Calculated properties

When Sc2Ir3Al (Cmmm) is calculated with r²SCAN, the bulk modulus B is 200 GPa.
We ran r²SCAN+D3(BJ) on HfZrSe₂Te₂ (C2/m) and found that its wavenumber of the lowest-lying optical phonon at the Brillouin zone centre (negative if imaginary) is 60.17 cm⁻¹.
When Ca3Ni4Si2 (C2/m) is calculated with r²SCAN, the ΔH_f is -0.49 eV per atom.
When K₃AgMn₂Cl₈ (P3̄m1) is calculated with HSE06, the theoretical band-gap energy is 4.19 eV.
We ran GGA-PBEsol on Hf₂Ti₆SiGe₃ (C2) and found that its V/N is 16.4 Å³/atom.
When brannerite-type MgV2O6 (C2/m) is calculated with r²SCAN, the mean on-site force constant Φ_ii of Mg is 117 N/m, the mean on-site force constant Φ_ii of V is 658 N/m and the mean on-site force constant Φ_ii of O is 260 N/m.
We ran HSE06 on Ca₂ZnFeSi₄O₁₂ (C2) and found that its max. abs. magnetic moment per Fe atom (within atomic spheres) is 3.48 Bohr magnetons.
When Nb3WCN2 (Imm2) is calculated with GGA-PBEsol (remark: doubtful: two programs disagree under PBEsol), the optical constant k at λ = 589 nm is 3.826.